Computed values

Q: What does r²SCAN give for intermetallic VSn [P-1]?
A: The ΔHf is 0.0 eV atom⁻¹.

Task: estimate the HSE result for RaMgSbH [P3m1].
Answer: calculated band-gap energy 2.3 eV

Task: estimate the r²SCAN result for intermetallic MnRhCuZn [I-4m2].
Answer: 3d orbital population per Mn atom (occupied states) 5.6, centre of gravity of the occupied Mn 3d states with respect to the Fermi energy -3.28 eV, 4d orbital population per Rh atom (occupied states) 8.7, centre of gravity of the occupied Rh 4d states with respect to the Fermi energy -2.76 eV, 3d orbital population per Cu atom (occupied states) 9.8 and centre of gravity of the occupied Cu 3d states with respect to the Fermi energy -3.44 eV

Q: What does r²SCAN give for MgRu4Sn3 [I4/mmm]?
A: The optical dielectric constant (real part, 633 nm) is 9.5 and the dielectric loss factor ε″ at 633 nm wavelength is 15.